Computed values

At the r2SCAN+rVV10 shifted to the HSE06 gap level, ZnSn2Se4 (space group C2) shows a refractive index at 589 nm (perpendicular to the ab plane) of 1.54, a refractive index at 589 nm (along a) of 3.16 and a refractive index at 589 nm (along b) of 3.23.
According to r2SCAN+rVV10 shifted to the HSE06 gap, C6H4Br2 (space group P21/c) has a refractive index at 589 nm (at 11° from a) of 1.69, a refractive index at 589 nm (along b) of 1.94 and a refractive index at 589 nm (at 20° from c) of 2.06.
At the r2SCAN shifted to the HSE06 gap + spin-orbit coupling level, BiIO2Sr (space group Cmcm) shows a refractive index at 589 nm (along a) of 2.26, a refractive index at 589 nm (along b) of 2.15 and a refractive index at 589 nm (along c) of 2.28.
At the r2SCAN+rVV10 shifted to the HSE06 gap level, Ho3PaRb3S8 (space group R-3m) shows a refractive index at 589 nm (across c) of 2.29 and a refractive index at 589 nm (along c) of 2.06.